DFT results

crystal; symmetry; theory; remark; result
trigonal magnesium zinc antimonide MgZn₂Sb₂; P3̄m1, trigonal; optB86b-vdW; -; cell volume V (5 atoms) 117.8 Å³
Sc4Mg5Zr; P4/mmm; DFT-r2SCAN; -; unit-cell volume (10 atoms) 229.6 Å³
tetragonal intermetallic Sc₂Au₂CdCu; I4/mmm, tetragonal; HISS; -; "volume of the unit cell 436.0 Å³; number of formula units Z 4"
Nb4ZnC2S; P-6m2; DFT-r2SCAN; -; "cell volume V 113.0 Å³; number of atoms in the cell 8; volume per atom 14.12 Å³"
USeS; Pnma; DFT-r2SCAN; -; "unit cell volume 267.7 Å³; number of formula units Z 4; volume per atom 22.31 Å³"
FeRhAsBi; P3m1; PET-OMat-S (machine-learned potential); not the ground state; "unit cell volume 74.84 Å³; number of atoms in the cell 4"
tetragonal La₂Ir₄GeSn₃; P4̄m2, tetragonal; PET-MAD-S 1.6 (machine-learned potential); -; unit cell volume (10 atoms) 211.5 Å³
tetragonal Ba₃ZnP₂S; P4/mmm, tetragonal; SevenNet-0 (machine-learned potential); -; cell volume (Z = 1) 238.3 Å³
tetragonal MgSO₄; I4̄, tetragonal; DFT (LDA); -; unit cell volume (Z = 2) 197.7 Å³
Ag3AuCl4; P-43m; PBEsol+U; -; "unit cell volume (Z = 1) 203.3 Å³; volume per atom 25.42 Å³"
monoclinic Sb₂S₃; P2₁/c, monoclinic; r²SCAN+rVV10; -; "unit cell volume 521.8 Å³; number of atoms in the cell 20"
orthorhombic calcium bismuth iodide CaBiI; Fmmm, orthorhombic; PET-OMat-S (machine-learned potential); -; "cell volume V 838.5 Å³; number of formula units Z 8"
triclinic copper niobium oxide Cu₂Nb₄O₁₁; P1, triclinic; DFT-r2SCAN; -; unit cell volume (Z = 1) 211.6 Å³
monoclinic intermetallic AgCu₄NiBi₂; Pm, monoclinic; DFT-r2SCAN; -; "volume of the conventional unit cell 132.3 Å³; number of atoms in the cell 8"
D03 Fe3Co; Fm-3m; PET-OMat-S (machine-learned potential); -; conventional cell volume (Z = 4) 183.6 Å³
cubic intermetallic Cu₇Ga; Fm3̄m, cubic; DFT-PBEsol; -; "unit-cell volume 373.5 Å³; number of atoms in the cell 32; volume per atom 11.67 Å³"
cubic Ge₇C; P4̄3m, cubic; GFN1-xTB (tight binding); -; unit cell volume (8 atoms) 170.1 Å³
hexagonal niobium palladium germanide NbPdGe; P6₃/mmc, hexagonal; optB86b-vdW; -; "unit-cell volume 94.80 Å³; number of atoms in the cell 6; volume per atom 15.80 Å³"
orthorhombic intermetallic IrNiRhAl₄; Amm2, orthorhombic; DFT-r2SCAN; -; "unit cell volume 199.5 Å³; number of formula units Z 2"
orthorhombic AlSBr; Pmn2₁, orthorhombic; r²SCAN+D3(BJ); -; unit cell volume (6 atoms) 153.9 Å³
orthorhombic scandium chromium silicide Sc₂Cr₄Si₅; Ibam, orthorhombic; DFT-r2SCAN; -; "unit-cell volume (Z = 4) 605.0 Å³; volume per atom 13.75 Å³"
monoclinic intermetallic Ba₂PdPt; P2₁/m, monoclinic; DFT-r2SCAN; -; "cell volume (8 atoms) 240.4 Å³; volume per atom 30.05 Å³"
orthorhombic intermetallic RuCo₇; Cmm2, orthorhombic; DFT-PBE; -; "conventional cell volume (16 atoms) 179.9 Å³; volume per atom 11.24 Å³"
triclinic SiGeO₄; P1, triclinic; r²SCAN+D3(BJ)-ATM; -; "cell volume 210.7 Å³; number of formula units Z 2"